Computed values

With r2SCAN, we obtain for ZrVCo (Amm2) a ρλ product along the least favorable axis of 42.8 ×10⁻¹⁶ Ω m².

With r2SCAN, we obtain for Cs2AgP2O7 (Cc) a net magnetization of 0.00 μB per atom.

Calculations on NaTlAc2Te4 (P2/m) (at 300 K) with r2SCAN+rVV10 yield a frequency at which the normalised accumulated lattice thermal conductivity reaches 50% of 27 cm⁻¹ and a frequency at which the normalised accumulated lattice thermal conductivity reaches 90% of 56 cm⁻¹.

Calculations on a (10-10)-oriented IrV3O9 surface (P63/mmc) (on: cation) with r2SCAN+U yield an energy change upon CO adsorption on a metal or metalloid ion of -2.03 eV, an energy change upon H2O adsorption on a metal or metalloid ion of -0.59 eV and a ΔΔE_ads(CO − H2O) at a metal/metalloid ion site of -1.43 eV.

With r2SCAN, we obtain for Cr3Se3S (Cm) an upper limit of the phonon spectrum of 320 cm⁻¹, a phonon band center of 186 cm⁻¹, a θD (from mean phonon frequency) of 356 K, a widest gap in the phonon density of states of 8 cm⁻¹, a vibrational zero-point energy of 34.5 meV atom⁻¹ and a gravimetric heat capacity at constant volume (298 K) of 0.382 J/(g K).

With r2SCAN, we obtain for the crystalline Hf3ScN4–a-ZrO2 interface, interfacial oxygen 2 nm⁻² (remark: a learned potential made the glass) an electrode work function (WF) after interface cleavage of 4.797 eV and an ideal work of separation with unrelaxed surfaces of 4.945 J/m².

With r2SCAN, we obtain for SrAgGe (P-6m2) an imaginary part of the interband dielectric function at 0.5 eV of 13, an imaginary part of the interband dielectric function at 0.75 eV of 18, an imaginary part of the interband dielectric function at 1 eV of 11, an imaginary part of the interband dielectric function at 1.25 eV of 2.9, an imaginary part of the interband dielectric function at 1.5 eV of 1.8 and an imaginary part of the interband dielectric function at 2 eV of 18.

Calculations on ordered CdSe0.2S0.8 (R3m) with r2SCAN and r2SCAN+rVV10 (remark: signs depend on the cell's orientation) yield a r33 Pockels coefficient of -3.84 pm/V, a r22 Pockels coefficient of 2.66 pm/V, a r13 Pockels coefficient of 1.72 pm/V and a r51 Pockels coefficient of 1.71 pm/V.

Calculations on a Hf_Si center in α-quartz SiO2 (P3221) with r2SCAN (remark: at or just beyond a band edge in HSE06) yield an E(0/1-) - E_VBM of 6.81 eV.

With r2SCAN+rVV10, we obtain for Sr3InN (Pm-3m) a Sr 4d projected DOS at the Fermi level (states/eV per Sr atom) of 0.35, an In 5s projected DOS at the Fermi level (states/eV per In atom) of 0.018, an In 5p projected DOS at the Fermi level (states/eV per In atom) of 1.31 and a N 2p projected DOS at the Fermi level (states/eV per N atom) of 0.21.

With r2SCAN+rVV10, we obtain for a neutral Vac_Hg center in AgHg2AlSe4 (I-4) (Hg-rich) an energy of formation of 1.63 eV.

With r2SCAN, we obtain for KCaAlH6 (P312) an energy above the hull (EAH) of 70 meV atom⁻¹, an E_coh of 2.62 eV/atom and a calculated density of 1.35 g/cm3.

With r2SCAN+U+rVV10, we obtain for Cs2KCoCl6 (Immm) a phonon contribution to the Helmholtz free energy (T = 50 K) of 22 meV atom⁻¹, a phonon contribution to the Helmholtz free energy (T = 100 K) of 15 meV atom⁻¹, a phonon contribution to the Helmholtz free energy (T = 200 K) of -14 meV atom⁻¹, a phonon contribution to the Helmholtz free energy (T = 298 K) of -53 meV atom⁻¹, a phonon contribution to the Helmholtz free energy (T = 600 K) of -219 meV atom⁻¹ and a phonon contribution to the Helmholtz free energy (T = 1000 K) of -497 meV atom⁻¹.

With r2SCAN, we obtain for CsPTeO5 (P-1) an E_form of -1.94 eV/atom.

Calculations on Mg2ZnAs2 (P3m1) with strained cells' levels (r2SCAN, without spin-orbit coupling) yield a hole deformation potential of 3.2 eV.

Calculations on C28H38Br2Cu2N2P2PtS2 (P-1) with HSE06 yield a theoretical smallest direct band-gap energy Eg,dir of 3.44 eV, a theoretical electronic band gap Eg with SOC included of 3.29 eV and a theoretical lowest direct energy gap with spin–orbit effects of 3.42 eV.